{"compound": "K₂CuP", "space_group": "Cmcm", "method": "r²SCAN+rVV10", "B/G ratio": 2.12, "vl [km s⁻¹]": 4.00, "transverse speed of sound [km s⁻¹]": 2.16, "average speed of sound [km s⁻¹]": 2.41, "Debye temperature TD [K]": 244, "lower limit of lattice thermal conductivity [W m⁻¹ K⁻¹]": 0.54}
{"compound": "In₂BiSe", "space_group": "I4₁/amd", "method": "r²SCAN+rVV10", "remark": "metallic, and in good metals electrons carry most of the heat", "B/G ratio": 2.23, "vl [km s⁻¹]": 3.36, "transverse speed of sound [km s⁻¹]": 1.78, "average speed of sound [km s⁻¹]": 1.99, "Debye temperature TD [K]": 197, "lower limit of lattice thermal conductivity [W m⁻¹ K⁻¹]": 0.42}
{"compound": "Ca₃Zn₄Si₄", "space_group": "Immm", "method": "r2SCAN meta-GGA", "remark": "metallic, and in good metals electrons carry most of the heat", "B/G ratio": 1.35, "vl [km s⁻¹]": 5.99, "transverse speed of sound [km s⁻¹]": 3.65, "average speed of sound [km s⁻¹]": 4.03, "Debye temperature TD [K]": 446, "lower limit of lattice thermal conductivity [W m⁻¹ K⁻¹]": 1.0}
{"compound": "Bi12O16F5", "space_group": "P-1", "method": "r2SCAN meta-GGA", "B/G ratio": 1.93, "vl [km s⁻¹]": 3.06, "transverse speed of sound [km s⁻¹]": 1.70, "average speed of sound [km s⁻¹]": 1.89, "Debye temperature TD [K]": 224, "lower limit of lattice thermal conductivity [W m⁻¹ K⁻¹]": 0.57}
{"compound": "Sc₂Ni₃CuSi₄", "space_group": "P-4m2", "method": "r2SCAN meta-GGA", "remark": "metallic, and in good metals electrons carry most of the heat", "B/G ratio": 2.44, "vl [km s⁻¹]": 6.70, "transverse speed of sound [km s⁻¹]": 3.45, "average speed of sound [km s⁻¹]": 3.86, "Debye temperature TD [K]": 480, "lower limit of lattice thermal conductivity [W m⁻¹ K⁻¹]": 1.3}
{"compound": "Mn₂Rh₉Pd", "space_group": "P4/mmm", "method": "r2SCAN meta-GGA", "remark": "metallic, and in good metals electrons carry most of the heat", "B/G ratio": 1.94, "vl [km s⁻¹]": 5.78, "transverse speed of sound [km s⁻¹]": 3.20, "average speed of sound [km s⁻¹]": 3.56, "Debye temperature TD [K]": 442, "lower limit of lattice thermal conductivity [W m⁻¹ K⁻¹]": 1.2}
{"compound": "C₉H₆CoN₈O₂", "space_group": "C2", "method": "r²SCAN+rVV10", "B/G ratio": 2.48, "vl [km s⁻¹]": 4.86, "transverse speed of sound [km s⁻¹]": 2.49, "average speed of sound [km s⁻¹]": 2.79, "Debye temperature TD [K]": 380, "lower limit of lattice thermal conductivity [W m⁻¹ K⁻¹]": 1.1}
{"compound": "strontium hexafluorozirconate", "space_group": "Fm-3m", "method": "r2SCAN meta-GGA", "B/G ratio": 2.74, "vl [km s⁻¹]": 5.23, "transverse speed of sound [km s⁻¹]": 2.59, "average speed of sound [km s⁻¹]": 2.91, "Debye temperature TD [K]": 310, "lower limit of lattice thermal conductivity [W m⁻¹ K⁻¹]": 0.74}